DFT results

skutterudite Sn3Ir2Se3 (R-3), T/K = 300
functional: r2SCAN
lattice thermal conductivity (κ_l) along [100]: 7.3 W/m·K
κ_lat (b axis): 7.3 W/m·K
lattice thermal conductivity κ_l in the c direction: 8.0 W/m·K

Nb (Fddd), pressurized to 6 GPa
functional: PET-MAD-S 1.6 (machine-learned potential)
lowest optical phonon frequency at Γ (imaginary shown as negative): 14.04 cm-1